Simulation summary

1. Mg2 S1 Se1 (R-3m, rhombohedral): r2SCAN slope of ω(P) for the highest-energy phonon 4.5 cm-1/GPa, Grüneisen parameter γi of the highest-wavenumber mode 0.93, minimum mode Grüneisen parameter for frequencies at or above 50 cm-1 0.93, B0 72 GPa
2. Ga1 Ru1 Sr2 (R3m, rhombohedral): PBEsol+DMFT max. long-lived d moment (PM state) 0.105 μB, largest unscreened (instantaneous) d-shell local moment 1.379 μB, quasiparticle mass enhancement factor m*/mb 1.090
3. Ru1 Ta1 V1 (I4mm, tetragonal): r2SCAN magnitude of the V spin magnetic moment with spin-orbit coupling 0.48 μB
4. Be1 Cd3 Se1 Te3 (P3m1, trigonal): r2SCAN0 calculated VBM–CBM gap 2.37 eV